{"compound": "HfCrAs2", "space_group": "P-3m1", "method": "r2SCAN meta-GGA", "volume of the unit cell [Å³]": 73.96, "number of atoms in the cell": 4}
{"compound": "tetragonal Au2MgSiSe4", "space_group": "I-42m", "method": "r²SCAN0", "volume of the unit cell [Å³]": 389.0, "number of atoms in the cell": 16}
{"compound": "AuNiO2", "space_group": "P63/mmc", "method": "HSE12s", "remark": "doubtful", "volume of the unit cell [Å³]": 92.18, "number of formula units Z": 2, "volume per atom [Å³]": 11.52}
{"compound": "monoclinic ThB4O8", "space_group": "C2/c", "method": "HSE06 hybrid DFT", "volume of the unit cell (52 atoms) [Å³]": 448.8}
{"compound": "hexagonal Ru2Mg4LiH13", "space_group": "P63/mmc", "method": "r²SCAN+rVV10", "volume of the unit cell (Z = 2) [Å³]": 342.4}
{"compound": "cubic Ti7HfN8", "space_group": "Fm-3m", "method": "revTPSS", "volume of the unit cell [Å³]": 625.3, "number of formula units Z": 4}
{"compound": "rhombohedral WCr3O6", "space_group": "R-3", "method": "r²SCAN+U", "volume of the unit cell (hexagonal axes) [Å³]": 628.2, "number of atoms in the cell": 60}
{"compound": "hexagonal Na5RbH6", "space_group": "P-62m", "method": "SevenNet-l3i5 (machine-learned potential)", "volume of the unit cell (Z = 1) [Å³]": 199.3}
{"compound": "trigonal Ga2Ag2Se3Te", "space_group": "P3m1", "method": "PBE+D3(BJ)", "volume of the unit cell [Å³]": 195.2, "number of formula units Z": 1}
{"compound": "triclinic Co4Nb5Ge", "space_group": "P1", "method": "r2SCAN meta-GGA", "volume of the unit cell [Å³]": 294.2, "number of atoms in the cell": 20}
{"compound": "rhombohedral AlAgS2", "space_group": "R-3m", "method": "WC", "volume of the unit cell (hexagonal axes, Z = 3) [Å³]": 232.0}
{"compound": "orthorhombic SnCu2S2Se", "space_group": "Cmc21", "method": "DFT (PBEsol)", "volume of the unit cell [Å³]": 492.7, "number of atoms in the cell": 24}
{"compound": "SrSnF6", "space_group": "Fm-3m", "method": "r²SCAN+D3(BJ)", "volume of the unit cell (Z = 4) [Å³]": 667.2, "volume per atom [Å³]": 20.85}
{"compound": "HfNi3Zn4", "space_group": "I4/mmm", "method": "DFT (PBEsol)", "volume of the unit cell [Å³]": 212.0, "number of atoms in the cell": 16}
{"compound": "tetragonal GaCuMg2Sr", "space_group": "I4mm", "method": "MS2", "volume of the unit cell [Å³]": 230.5, "number of atoms in the cell": 10}
{"compound": "triclinic SnTi8Si15O48", "space_group": "P1", "method": "r2SCAN meta-GGA", "volume of the unit cell [Å³]": 852.5, "number of formula units Z": 1, "volume per atom [Å³]": 11.84}
{"compound": "rhombohedral Zr2HgCdS6", "space_group": "R32", "method": "SCAN", "volume of the unit cell (hexagonal axes, 30 atoms) [Å³]": 676.3, "volume per atom [Å³]": 22.54}
{"compound": "orthorhombic Ni2RuMo", "space_group": "Pmm2", "method": "r2SCAN meta-GGA", "volume of the unit cell (4 atoms) [Å³]": 49.75}
{"compound": "cubic PdIrMgLu", "space_group": "F-43m", "method": "DFT (PBE)", "volume of the unit cell [Å³]": 284.5, "number of formula units Z": 4}
{"compound": "monoclinic Al4BaSe7", "space_group": "Pc", "method": "revPBE+D3", "volume of the unit cell [Å³]": 607.9, "number of atoms in the cell": 24, "volume per atom [Å³]": 25.33}
{"compound": "α-MgCl2", "method": "optB86b-vdW", "volume of the unit cell (hexagonal axes, Z = 3) [Å³]": 200.7, "volume per atom [Å³]": 22.30}
{"compound": "tetragonal Mn5Nb4Zr", "space_group": "P4/mmm", "method": "MACE-MPA-0 (machine-learned potential)", "volume of the unit cell [Å³]": 148.0, "number of formula units Z": 1}
{"compound": "tetragonal In4PAs3", "space_group": "P-4m2", "method": "PET-OMAD-S (machine-learned potential)", "volume of the unit cell (8 atoms) [Å³]": 220.1}
{"compound": "orthorhombic Al2MgSb2Te", "space_group": "Imm2", "method": "HSEsol", "volume of the unit cell (12 atoms) [Å³]": 362.3, "volume per atom [Å³]": 30.19}